Calculated properties

When double perovskite MgLa2ZrO6(010) (film 11.5 angstroms in thickness) is calculated with DFT-HSE06, the E_surf is 1.16 J/m².

We ran DFT-r2SCAN on ZnB3O4(OH)3(100) (P21/c) (O termination above BH) and found that its E_surf is 0.38 J/m².

When the (100) surface of Sn(AsO4)(OH)·H2O (P-1) is calculated with DFT-r2SCAN, the E_surf is 0.57 J/m².

We ran DFT-PBEsol on the (101) surface of Ca3Ag8BeV16O48 (P1) (remark: perhaps lowered by a distortion) and found that its E_surf is 0.53 J/m².

When In3P2As(100) (C2) (film 6.3 angstroms in thickness) is calculated with r²SCAN+D3(BJ), the E_surf is 0.83 J/m².

We ran DFT-r2SCAN on CaThPd6B(21-31) (R3m) and found that its E_surf is 1.36 J/m².

When the (111) surface of AgSn2P3 (Cmc21) is calculated with r²SCAN+rVV10, the E_surf is 0.79 J/m².

We ran DFT-r2SCAN on CaNi2Si(0001) (P63/mmc) (a half layer of Ca termination above Ni) and found that its E_surf is 1.24 J/m².

When B2 HfRu(211) is calculated with DFT-r2SCAN, the E_surf is 2.72 J/m².

We ran DFT-r2SCAN on the (101) surface of LiMn3O6 (Cm) (remark: may be polar) and found that its E_surf is 0.94 J/m².

When V3WRe5Al(102) (I4/mmm) is calculated with DFT-r2SCAN, the E_surf is 3.61 J/m².

When Ca2ZnGa6(110) (C2/m) (film 15.1 angstroms in thickness) is calculated with DFT-PBEsol, the E_surf is 0.89 J/m².

We ran DFT-r2SCAN on Li5MgHf18N24(001) (Cmmm) and found that its E_surf is 1.46 J/m².

We ran r²SCAN+rVV10 on TlSn2Br5(011) (P21/c) and found that its E_surf is 0.25 J/m².

We ran EAM (force field) on Zr4FeCu3(110) (P4/mmm) (film 6.8 angstroms in thickness) and found that its E_surf is 2.12 J/m².

We ran DFT-r2SCAN on the (110) surface of Nb6WBi (I4/mmm) and found that its E_surf is 1.61 J/m².